Calculated properties

## Ba2Fe(BO3)2 (P-1)
r²SCAN+U and HSE06 results
frequency of the strongest IR mode: 1186 1/cm
IIR of the strongest band: 2722 km/mol
total IR intensity: 8369 km/mol
highest polar longitudinal optical phonon frequency: 1348 1/cm

## triclinic cobalt manganese oxide CoMn₂O₄ (P1)
r²SCAN+U results
ΔE_hull: 29 meV per atom
mass density: 5.06 g/cc

## olivine-type Ca₂GeS₄
r²SCAN+rVV10 results
K0: 46 GPa

## orthorhombic Y₃Mg₄Au₄ intermetallic (Immm)
r²SCAN results
spectral reflectance R(λ) at 450 nm: 62 %
spectral reflectance R(λ) at 550 nm: 65 %
spectral reflectance R(λ) at 633 nm: 63 %
spectral reflectance R(λ) at 650 nm: 64 %

## rhombohedral strontium mercury gallium chloride SrHgGa₂Cl₈ (R3̄)
r²SCAN+rVV10 shifted to the HSE06 gap results
absorption threshold for vertical transitions at α = 1 μm⁻¹: 3.67 eV
calculated optical absorption onset relative to Eg: 0.29 eV
absorption threshold for vertical transitions at α = 10 μm⁻¹: 5.38 eV
direct-transition absorption coefficient α(589 nm): 0.00 per μm
ideal solar cell efficiency η (thickness L = 0.5 μm, direct absorption): 0.5 %

## tetragonal Ca₅Mg₃ intermetallic (I4/mcm)
r²SCAN results
real part of the dielectric function at 633 nm: -11
imaginary permittivity ε″ at 633 nm: 3.6

## PbInI2Cl (Cmcm)
HSE06 results
calculated band gap: 2.74 eV

## monoclinic cesium strontium neptunium sulfide Cs₂Sr₂NpS₆ (C2/m)
r²SCAN+rVV10 results
energy separation to the next valence band of the same spin: 0.06 eV

## monoclinic La₅Ru₂ intermetallic (C2/c)
r²SCAN results
high-energy cut-off of the phonon spectrum: 18 meV

## Hf4GaSnN2 (P-6m2), Ta substituting for Hf (site 2 of 2), 1 in 16
rev-vdW-DF2 results
density of states within about 0.4 eV of the Fermi energy: 0.378 states/eV per atom

## rhombohedral MnTiO₃(0001) on top of rhombohedral Sb₂Te₃(0001)
r²SCAN+rVV10 results
work of separation W_sep: 0.637 J/m²
closest atomic contact across the interface: 2.82 Å
interface dipole potential step ΔV: -0.731 eV

## pyrochlore Cd₂Ru₂O₇
r²SCAN results
C11: 287 GPa
C12: 128 GPa
C44: 97.0 GPa

## orthorhombic sodium palladium neptunium sulfide NaPdNp₂S₄ (Cmcm), neptunium-237 Mössbauer spectra
r²SCAN results
Np isomer shift δ (vs. NpAl₂): 14 mm/s

## cubic GaSb(110)/tetragonal ZnSnAs₂(110)
r²SCAN+rVV10 results
remark: not checked against measurements
valence band discontinuity ΔEv (positive if higher in GaSb): 0.49 eV
conduction band discontinuity ΔEc (positive if higher in GaSb): 0.51 eV

## tetragonal silver cadmium gallium selenide AgCd₂GaSe₄ (I4̄2m), v_Cd center
r²SCAN+rVV10 with HSE06 band edges results
remark: further charges may be stable
number of singly occupied orbitals in the -1 charge state: 1
number of singly occupied orbitals in the -2 charge state: 0.00

## monoclinic CuSO₄ (P2₁/m)
r²SCAN+rVV10 results
Cu-projected mean phonon frequency: 185 1/cm
S-projected mean phonon frequency: 652 1/cm
O-projected mean phonon frequency: 506 1/cm

## triclinic Rb₂LiSn₄ intermetallic (P1̄), tin-119 Mössbauer spectra
r²SCAN results
average isomer shift relative to CaSnO₃ or SnO₂: 2.34 mm/s

## Li3GdSb2 (P-3m1), at 300 K
r²SCAN results
phonon frequency below which 50% of the heat is carried: 49 1/cm
phonon frequency below which 90% of the heat is carried: 80 1/cm

## cubic cerium manganese oxide Ce₂MnO₄ (Fd3̄m)
r²SCAN+U results
DOS effective mass md* of the conduction band: 0.55 mₑ
conduction-band effective DOS at 300 K: 1e+19 cm^-3
ΔE to next CB (same spin): 0.67 eV
mh*: 9.7 mₑ
m*_DOS,h: 18 mₑ
300 K effective density of valence-band states NV: 1.9e+21 cm^-3

## CuInGeS4 (I-4)
r²SCAN results
powder SHG coefficient: 38.7 pm/V
largest second-harmonic generation d coefficient for all-parallel polarisations: 52.9 pm/V
Miller's ratio: 0.213 pm/V

## tetragonal Ag₂Sn₂Ge₃P₆ (I4̄2m)
r²SCAN+rVV10 results
shear modulus of elasticity: 33 GPa
elastic modulus (E): 83 GPa

## tetragonal MnRu₄Ga₃ intermetallic (I4/mmm)
r²SCAN results
average Mn Bader charge: 0.77 e
average Ru Bader charge: -0.57 e
average Ga Bader charge: 0.50 e

## rhombohedral lithium uranium oxide Li₆UO₆ (R3̄m), v_O[0] center, O-rich
r²SCAN results
ΔEf without atomic relaxation: 5.85 eV
change in total magnetic moment: 2 μB

## K2NaBP2 (C2/m)
r²SCAN and r²SCAN+rVV10 results
highest polar longitudinal optical phonon frequency: 1177 1/cm

## monoclinic Ba₃SiO (C2/m)
r²SCAN+rVV10 results
EFG Vzz (Si): 2.61 ×10²¹ V/m²
Si quadrupolar asymmetry parameter ηQ: 0.98
EFG Vzz (O): 1.02 ×10²¹ V/m²
O quadrupolar asymmetry parameter ηQ: 0.42
absolute value of eQV_zz/h at the oxygen nucleus: 0.631 MHz
highest ν_NQR(O): 0.183 MHz

## cubic Mn₃Ru intermetallic (Pm3̄m)
PET-OMat-S (machine-learned potential) results
lowest optical-branch frequency at the BZ center (negative for an imaginary mode): 153.9 1/cm

## monoclinic cesium lithium plutonium iodide Cs₂LiPuI₆ (C2/m)
r²SCAN+rVV10 results
b-axis electron effective mass: 11 mₑ

## tetragonal La₂ZrN₂Te₂ (I4/mmm)
r²SCAN results
remark: has imaginary modes
most imaginary phonon frequency: -171 1/cm
highest lattice vibrational frequency: 758 1/cm
highest longitudinal-optic mode frequency at the Brillouin zone centre: 550 1/cm

## tetragonal cadmium gallium tin arsenide CdGa₂SnAs₄ (I4̄2m)
PBEsol results
lowest optical-branch frequency at the BZ center (negative for an imaginary mode): 54.20 1/cm
lattice thermal conductivity at 300 K, averaged over x, y and z: 10.22 W/(m·K)
phonon thermal conductivity perpendicular to the c-axis at 300 K: 10.34 W/(m·K)
c-axis lattice thermal conductivity at 300 K: 9.975 W/(m·K)
lattice thermal conductivity (κxx + κyy + κzz)/3 at 300 K with one isotope per element: 10.40 W/(m·K)

## orthorhombic Mg₆IrBi₂ intermetallic (Immm)
r²SCAN+rVV10 results
spectral reflectance R(λ) at 450 nm: 52 %
spectral reflectance R(λ) at 550 nm: 40 %
spectral reflectance R(λ) at 633 nm: 30 %
spectral reflectance R(λ) at 650 nm: 29 %

## tetragonal Ba₂Ag₃Zn₄Ga intermetallic (P4̄m2)
r²SCAN results
V/N: 23.0 Å^3/atom

## CoRu2B2 (P4/mbm)
r²SCAN results
average QTAIM atomic volume of Co: 9.1 Å³
average QTAIM atomic volume of Ru: 12.6 Å³
average QTAIM atomic volume of B: 6.9 Å³